First-principles data

- hexagonal Pt3Pd3Mo [P63/m, hexagonal]: r²SCAN ρ × λ (worst axis) 22.1 ×10⁻¹⁶ Ω m²
- tetragonal Ni4ErAs2 [P42/mnm, tetragonal]: r²SCAN ρ × λ (worst axis) 23.0 ×10⁻¹⁶ Ω m²
- tetragonal Ga4ZrY [I-4m2, tetragonal]: r²SCAN ρ × λ (worst axis) 39.7 ×10⁻¹⁶ Ω m²
- tetragonal AlAg3Mg4 [P4/mmm, tetragonal]: r²SCAN ρ × λ (worst axis) 11.9 ×10⁻¹⁶ Ω m²
- InSbTe2 [R3m]: r²SCAN+rVV10 ρ × λ (worst axis) 357 ×10⁻¹⁶ Ω m²
- SrAg2Ge2 [I4/mmm]: r²SCAN ρ × λ (worst axis) 18.5 ×10⁻¹⁶ Ω m²
- orthorhombic Zn8Pt2Ir [Immm, orthorhombic]: r²SCAN ρ × λ (worst axis) 23.4 ×10⁻¹⁶ Ω m²
- monoclinic Au3Ag2Ca2 [C2/m, monoclinic]: r²SCAN ρ × λ (worst axis) 24.6 ×10⁻¹⁶ Ω m²
- Ag4Au4Ge [I4/mmm]: r²SCAN ρ × λ (worst axis) 14.7 ×10⁻¹⁶ Ω m²
- monoclinic CoLaBaO4 [Cm, monoclinic]: r²SCAN+U ρ × λ (worst axis) 583 ×10⁻¹⁶ Ω m², current spin polarization 100 %
- tetragonal CuZrMg2 [P4mm, tetragonal]: r²SCAN ρ × λ (worst axis) 15.8 ×10⁻¹⁶ Ω m², current spin polarization -5 %
- Au2PtIn [P4/mmm]: r²SCAN ρ × λ (worst axis) 10.5 ×10⁻¹⁶ Ω m²